DFT results

MoSe2/SnS2 van der Waals heterostructure by r²SCAN+rVV10 -> interfacial binding energy (Eb) 14.7 meV Å⁻², vertical distance between the layers 3.46 Å, dipole-induced potential step at the interface -0.0217 eV